DFT results

crystal; symmetry; functional; result
orthorhombic ZrTe5; Cmcm; rev-vdW-DF2; "conventional cell volume 807.3 Å³; number of formula units Z 4"
tetragonal Ag8Mo3O12(AsO4); P-4m2; r2SCAN meta-GGA; "conventional cell volume 389.8 Å³; number of formula units Z 1; volume per atom 13.92 Å³"
tetragonal CaLaH5; P4/mmm; r2SCAN meta-GGA; conventional cell volume (7 atoms) 81.83 Å³
rhombohedral YOI; R-3m; HSE06+D3(BJ); "conventional cell volume (hexagonal axes, Z = 6) 402.9 Å³; volume per atom 22.38 Å³"
Ca4Se3; R-3m; rev-vdW-DF2; "conventional cell volume (hexagonal axes) 607.0 Å³; number of formula units Z 3"
tetragonal Cd3SiO5; P4/nmm; r2SCAN+rVV10; "conventional cell volume 230.4 Å³; number of formula units Z 2"
tetragonal SrZn2Ge2; I4/mmm; SevenNet-0 (machine-learned potential); conventional cell volume (10 atoms) 210.7 Å³
tetragonal CaTaNO2; P4mm; SCAN; "conventional cell volume 66.87 Å³; number of atoms in the cell 5"
monoclinic VSnTe4; P2/m; rVV10; conventional cell volume (Z = 1) 180.9 Å³
rhombohedral Sr4N2ICl; R-3m; r2SCAN+rVV10; conventional cell volume (hexagonal axes, 24 atoms) 590.4 Å³
cubic PuZn2; Fd-3m; r2SCAN meta-GGA; conventional cell volume (Z = 8) 451.0 Å³
monoclinic Li2AgAuS2; C2/m; SevenNet-0+D3(BJ) (machine-learned potential); "conventional cell volume 218.5 Å³; number of formula units Z 2"
FeRhPdZn; F-43m; r2SCAN meta-GGA; "conventional cell volume 217.1 Å³; number of formula units Z 4"
LaNbO4; P21; r2SCAN meta-GGA; conventional cell volume (Z = 4) 329.5 Å³
CsRb2PO4; I-42m; DFT (PBEsol); "conventional cell volume 322.3 Å³; number of formula units Z 2"
orthorhombic W2S3Se; Pmm2; PET-OMat-S+D3(BJ) (machine-learned potential); "conventional cell volume 218.6 Å³; number of atoms in the cell 12"
tetragonal Pr2CuO4; I4/mmm; r2SCAN meta-GGA; conventional cell volume (14 atoms) 185.7 Å³
Pb2FeMoO6; P4/mmm; PET-OMat-S (machine-learned potential); "conventional cell volume 130.3 Å³; number of atoms in the cell 10"
GaAlP2; C2/m; r2SCAN meta-GGA; conventional cell volume (16 atoms) 331.6 Å³
rhombohedral Mg2CdZn3O6; R3; PET-OMat-S (machine-learned potential); conventional cell volume (hexagonal axes, 36 atoms) 468.5 Å³
tetragonal Cu2CoAl4; P4/mmm; HSE06 hybrid DFT; conventional cell volume (7 atoms) 95.68 Å³
tetragonal PtAgCu6; P4/mmm; r2SCAN-L; "conventional cell volume (Z = 1) 104.6 Å³; volume per atom 13.08 Å³"
Sc3Al2As3Se3; Pmm2; r2SCAN meta-GGA; "conventional cell volume 307.6 Å³; number of formula units Z 1; volume per atom 27.97 Å³"
orthorhombic Rb2PdF3Cl; Amm2; r2SCAN+D3(BJ)-ATM; "conventional cell volume 307.1 Å³; number of formula units Z 2"